Computed values

compound; symmetry; functional; remark; magnetic moment [μB per formula unit]
Mn4CoNiAl2; P-4m2, No. 115; DFT-r2SCAN; another spin order may be lower; 15.46
BaW2O6; C2/m, No. 12; r2SCAN+U; the magnetic order is undecided; 2.00
Y3Zr7Si6; Pm, No. 6; DFT-r2SCAN; -; 0.00
Mg3Ir; P63/mmc, No. 194; DFT-r2SCAN; -; 0.00
Nb4AlC2; Cmcm, No. 63; DFT-r2SCAN; -; 0.00
NiRuSb4; P2/m; DFT-r2SCAN; -; 0.00
ScNb3O6; R-3, No. 148; DFT-HSE06; -; 0.00
AgGa5S8; F-43m, No. 216; DFT-r2SCAN; -; 0.00
MnSbS3; Pnma, No. 62; r2SCAN+rVV10; -; 0.00
TiNbCo4; F-43m, No. 216; DFT-r2SCAN; -; 5.3
Rb4MoSe3S; R3m, No. 160; DFT-PBE; another spin order may be lower; 2.00
Rb2B2VO6; R-3m, No. 166; PBE+U; another spin order may be lower; 1.00
V5Bi3O14; Cm, No. 8; DFT-r2SCAN; another spin order may be lower; 2.00
NpGe3; P4/mmm; DFT-PBEsol; -; 0.00
beta-tungsten oxide (W10O29); -; RPBE; -; 0.00
Sr3H4S5; P-3m1; r2SCAN+rVV10; -; 0.00